At the r2SCAN level, PtAg2Zn6 (C2/c) shows a cell volume of 535.3 Å³ and a number of atoms in the cell of 36.

At the r2SCAN level, hafnium germanate (No. 88) shows a cell volume of 247.9 Å³ and a number of atoms in the cell of 24.

According to r2SCAN, Pb5HgS4Se2 (P-6m2) has a cell volume (Z = 1) of 390.6 Å³.

At the rigid-ion Morse (force field) level, TiSn2O6 (No. 162) shows a cell volume of 101.8 Å³ and a number of atoms in the cell of 9.